Ho2Fe2Si2C (C2/m) was studied in DFT (r2SCAN), where its NN Fe–C separation equals 1.79 angstrom, its NN Fe–Si separation equals 2.29 angstrom and its NN Ho–C separation equals 2.55 angstrom.